compound & space group & case & theory & electronic heat capacity coefficient γ [mJ/(mol K²)] & measured \\
\hline
Ta$_2$PtPd & Cmmm, No. 65 & +1% biaxial strain in the (001) plane & PBEsol+DMFT & 6.624 & - \\
Pt$_3$Ni & P4/mmm, No. 123 & - & PBEsol+DMFT & 21.344 & - \\
Nb$_2$CP$_2$ & C2/m, No. 12 & - & PBEsol+DMFT & 3.655 & - \\
NiCo6Ge & P-6m2 & - & PBEsol+DMFT & 85.68 & - \\
Pd2Tl3 & P-3m1 & - & PBEsol+DMFT & 3.355 & - \\
TiTaNbAl$_5$ & P4/mmm, No. 123 & - & PBEsol+DMFT & 7.024 & - \\
CaLaNb$_2$O$_6$ & R32, No. 155 & - & PBEsol+DMFT & 13.80 & - \\
Y$_6$Ni$_2$Li$_3$CuAl$_6$ & P$\bar{6}$, No. 174 & - & PBEsol+DMFT & 40.36 & - \\
Nb$_2$MoCo & P4/mmm, No. 123 & - & PBEsol+DMFT & 14.452 & - \\
nickel (Ni) & Pm$\bar{3}$n, No. 223 & - & PBEsol+DMFT & 21.54 & Ni (Fm-3m): Sommerfeld coefficient = 7.02 mJ/(mol K²) (low temperature, low-temperature heat capacity) \\
Ti$_5$TaCo$_6$ & Cmmm, No. 65 & (010) facet, 6.3 Å film & PBEsol+DMFT & 33.58 & - \\
NbIrZn & Cmcm & - & PBEsol+DMFT & 3.714 & - \\
TiVS$_3$ & P2$_1$/m, No. 11 & - & PBEsol+DMFT & 9.765 & - \\
MoAlGe & Fmm2, No. 42 & - & PBEsol+DMFT & 5.604 & - \\
Ti$_3$Zn & Pm$\bar{3}$m, No. 221 & - & PBEsol+DMFT & 12.092 & - \\
NbVAu2 & P4/mmm & -1.5% biaxial strain in the (110) plane & PBEsol+DMFT & 18.404 & - \\
SrNi$_2$P$_2$ & I4/mmm, No. 139 & (100) facet, 7.8 Å film & PBEsol+DMFT & 8.535 & - \\
Ta$_2$Nb$_5$ & R$\bar{3}$m, No. 166 & (0001) facet, 13.3 Å film & PBEsol+DMFT & 23.429 & - \\
CaTiIrAl & P4/nmm, No. 129 & - & PBEsol+DMFT & 1.740 & - \\
IrRh$_6$In & P4/mmm, No. 123 & +3% uniaxial strain along [001], other dimensions held & PBEsol+DMFT & 19.856 & - \\
HfZrTi$_2$As$_2$ & I4mm, No. 107 & - & PBEsol+DMFT & 8.352 & - \\
SrRhBi & P2$_1$/m, No. 11 & (100) facet, 10.9 Å film & PBEsol+DMFT & 5.322 & - \\
Ti$_3$Pd$_2$ & P4/mmm, No. 123 & - & PBEsol+DMFT & 17.265 & - \\
NiSn & P6$_3$/mmc, No. 194 & - & PBEsol+DMFT & 2.948 & - \\
Sr$_4$NiPtCu$_2$P$_4$ & Imm2, No. 44 & - & PBEsol+DMFT & 6.84 & - \\
CaRu2S5O & Cm & +2% uniaxial strain along [100], other dimensions held & PBEsol+DMFT & 11.961 & - \\
Ru$_2$Ir$_3$Co$_2$ & C2/m, No. 12 & (100) facet, 8.7 Å film & PBEsol+DMFT & 52.192 & - \\
W$_2$MoCrN$_4$ & P$\bar{6}$m2, No. 187 & - & PBEsol+DMFT & 15.480 & - \\
ordered Mo$_{0.125}$W$_{0.875}$ & P4/mmm, No. 123 & - & PBEsol+DMFT & 1.251 & - \\
FeCoPd$_2$As$_2$ & P$\bar{4}$m2, No. 115 & - & PBEsol+DMFT & 29.184 & - \\
Mo2Al3 & I4/mmm & - & PBEsol+DMFT & 6.630 & - \\
titanium monosulfide (TiS) & P$\bar{6}$m2, No. 187 & at 16 GPa & PBEsol+DMFT & 0.758 & - \\